formula  space group  case  functional  result  experiment
CaTh3As4  Pm-3m  element: Th  PBEsol, harmonic  PBEsol first phonon gap edge ratio (upper/lower, 1 if gapless) 1.1; PBEsol zero-point energy 25.4 meV per atom; phonon entropy at 298 K calculated with the PBEsol functional 304.0 J/(mol K); PBEsol thorium phonon band center 94 cm^-1; average force constant of the Th atoms from DFT-PBEsol 139 N/m; DFT-PBEsol per-axis ⟨u²⟩^(1/2) of Th at T = 0 K 0.0299 Å  -
chalcopyrite AgGaTe2  -  -  PET-OMAD-S (machine-learned potential)  frequency of the lowest Γ-point optical mode (negative values denote imaginary frequencies) 32.06 cm^-1; coefficient of linear expansion at room temperature averaged over the three principal axes 9.081 ppm/°C; Gruneisen gamma at room temperature 0.937; heat capacity C_p at room temperature 97.32 J/(mol K); entropy at 298.15 K 177.88 J/(mol K)  linear thermal expansion coefficient 4.2 10⁻⁶/K, standard entropy 186.8 J/(mol K) (298 K, EMF)